DFT results

Task: estimate the r2SCAN with HSE06 band edges result for a v_S center in barium silver sulfide (BaAg₂S₂) (P3̄m1, #164) (in the growth regime where the defect forms most readily) (remark: further charges may be stable).
Answer: formation energy at the VBM for charge state +2 0.34 eV, formation energy at the VBM for charge state +1 1.63 eV and formation energy at the VBM for charge state 0 2.32 eV

Q: What does r2SCAN+rVV10 with HSE06 band edges give for Br on Se's site in K3NbSe4 (Pnma) (site 8d at 0.17 0.57 0.95, in the growth that favours it most) (remark: further charges may be stable)?
A: The formation energy at the VBM for charge state +1 is -0.17 eV, the formation energy at the VBM for charge state 0 is 1.58 eV and the formation energy at the VBM for charge state -1 is 4.39 eV.

Q: What does r2SCAN with HSE06 band edges give for a Cl_S center in epsilon-In₂S₃ (in the growth regime where the defect forms most readily) (remark: further charges may be stable)?
A: The formation energy at the VBM for charge state +1 is -1.37 eV and the formation energy at the VBM for charge state 0 is 0.02 eV.

Task: estimate the r2SCAN with HSE06 band edges result for a Bi_Pb center in lead samarium aluminum oxide (Pb₂SmAl₃O₈) (Pn3̄m, #224) (in the growth regime where the defect forms most readily) (remark: further charges may be stable; The perfect crystal gains by a distortion that a defect or a carrier set off in another calculation, so it is probably unstable at 0 K, and these numbers are for the undistorted form).
Answer: formation energy at the VBM for charge state +1 -1.88 eV, formation energy at the VBM for charge state 0 1.31 eV and formation energy at the VBM for charge state -1 4.66 eV

Q: What does r2SCAN with HSE06 band edges give for Cl on O's site in TlCd(NO2)3 (R3) (site 9b at 0.0 0.77 0.29, in equilibrium with the phases into which the crystal would decompose)?
A: The formation energy at the VBM for charge state +1 is 0.99 eV, the formation energy at the VBM for charge state 0 is 2.08 eV and the formation energy at the VBM for charge state -1 is 4.22 eV.

Q: What does r2SCAN with HSE06 band edges give for F on O's site in Ca2ThSi8O20 (I422) (site 16k at 0.11 0.26 0.92, in the growth that favours it most)?
A: The formation energy at the VBM for charge state +1 is -3.17 eV, the formation energy at the VBM for charge state 0 is 2.40 eV and the formation energy at the VBM for charge state -1 is 7.19 eV.

Task: estimate the r2SCAN with HSE06 band edges result for a Cl_O center in strontium copper oxide (Sr₄Cu₂O₇) (P2₁/c, #14) (4e site (0.31, 0.73, 0.19), in equilibrium with the decomposition products of the host) (remark: further charges may be stable).
Answer: formation energy at the VBM for charge state 0 1.86 eV and formation energy at the VBM for charge state -1 4.60 eV

Task: estimate the r2SCAN+rVV10 with HSE06 band edges result for a v_Te center in HgCu₂GeTe₂Se₂ (C2, #5) (in the growth regime where the defect forms most readily).
Answer: formation energy at the VBM for charge state 0 1.55 eV

Q: What does r2SCAN+rVV10 with HSE06 band edges give for an O_Te center in trigonal Te (P3₁21, #152) (in the growth regime where the defect forms most readily)?
A: The formation energy at the VBM for charge state +1 is 2.32 eV, the formation energy at the VBM for charge state 0 is 1.43 eV, the formation energy at the VBM for charge state -1 is 2.17 eV and the formation energy at the VBM for charge state -2 is 2.24 eV.

Task: estimate the r2SCAN+rVV10 with HSE06 band edges result for a Sn_In center in indium telluride (In₂Te₃) (I4₁md, #109) (in the growth regime where the defect forms most readily).
Answer: formation energy at the VBM for charge state +1 -0.10 eV, formation energy at the VBM for charge state 0 0.76 eV and formation energy at the VBM for charge state -1 1.81 eV

Q: What does r2SCAN+rVV10 with HSE06 band edges give for a N_S center in niobium sulfide (Nb₂S₉) (P1̄, #2) (2i site at (0.01, 0.58, 0.79), under the growth conditions most favorable for the defect)?
A: The formation energy at the VBM for charge state 0 is 2.96 eV and the formation energy at the VBM for charge state -1 is 3.43 eV.

Q: What does r2SCAN with HSE06 band edges give for a S_As center in zinc arsenide (ZnAs₂) (P4₃2₁2, #96) (8b (0.0 0.98 0.87), allowed μi giving the lowest defect E_form)?
A: The formation energy at the VBM for charge state +1 is 0.75 eV, the formation energy at the VBM for charge state 0 is 1.83 eV and the formation energy at the VBM for charge state -1 is 3.19 eV.